Cr₃W₅ (space group Im-3m) was studied in PBEsol+DMFT, where its Sommerfeld constant equals 13.880 mJ/(mol K²).
Within r2SCAN, Sr₂Rh₃Ge₅ (space group Ibam) is found to have an E_above_hull of 48 meV/atom, a cohesion energy of 4.61 eV atom⁻¹, a D(EF) of 0.43 per eV per atom, a Sommerfeld parameter γ from the bare DOS at EF of 10.1 mJ/(mol K²) and a theoretical density of 7.44 g cm⁻³.
Within r2SCAN, Ca₂Pd₂Zn₃ (space group C2/m) is found to have an E_above_hull of 12 meV/atom, a cohesion energy of 2.97 eV atom⁻¹, a D(EF) of 0.44 per eV per atom, a Sommerfeld parameter γ from the bare DOS at EF of 7.28 mJ/(mol K²) and a theoretical density of 5.92 g cm⁻³.
Mg₂Zn₃ (space group Fdd2) was studied in r2SCAN, where its E_above_hull equals 86 meV/atom, its cohesion energy equals 1.63 eV atom⁻¹, its D(EF) equals 0.32 per eV per atom, its Sommerfeld parameter γ from the bare DOS at EF equals 3.75 mJ/(mol K²) and its theoretical density equals 4.65 g cm⁻³.
Sc₂InYN₄ (space group P4mm) was studied in PBEsol, where its 298.15 K entropy equals 157.12 J/(mol K).
Zr₆IrPt (space group I4/mmm) was studied in r2SCAN, where its E_above_hull equals 84 meV/atom, its cohesion energy equals 6.39 eV atom⁻¹, its D(EF) equals 0.80 per eV per atom, its Sommerfeld parameter γ from the bare DOS at EF equals 15.12 mJ/(mol K²), its theoretical density equals 9.46 g cm⁻³ and its ΔEf with SOC equals -0.510 eV atom⁻¹.
Within r2SCAN, Co13Ni2 (space group P-1) is found to have an E_above_hull of 22 meV/atom, a cohesion energy of 4.71 eV atom⁻¹, a D(EF) of 0.89 per eV per atom, a Sommerfeld parameter γ from the bare DOS at EF of 31.3 mJ/(mol K²) and a theoretical density of 8.93 g cm⁻³.
amorphous Si53Al47 oxynitride with 7% N was studied in r²SCAN+rVV10 (remark: a learned potential made the glass), where its phonon contribution to the entropy at room temperature equals 1.62 k_B per atom and its E_ZPE equals 99.1 meV/atom.
VS (vanadium monosulfide) (space group Pnma) was studied in PBEsol+DMFT, where its Sommerfeld constant equals 7.344 mJ/(mol K²).
Within PBEsol+DMFT, BaTi₂Ir₂ (space group I4/mmm) is found to have a Sommerfeld constant of 13.020 mJ/(mol K²).
AgCd2CoF8 (space group Cmmm) was studied in r²SCAN+U, where its E_above_hull equals 40 meV/atom, its D(EF) equals 0.10 per eV per atom, its Sommerfeld parameter γ from the bare DOS at EF equals 2.9 mJ/(mol K²) and its theoretical density equals 5.32 g cm⁻³.
CsRhNpS3 (space group P21/m) was studied in r²SCAN+rVV10, where its E_above_hull equals 75 meV/atom, its cohesion energy equals 4.86 eV atom⁻¹, its D(EF) equals 0.45 per eV per atom, its Sommerfeld parameter γ from the bare DOS at EF equals 6.36 mJ/(mol K²), its theoretical density equals 5.70 g cm⁻³ and its ΔEf with SOC equals -1.392 eV atom⁻¹.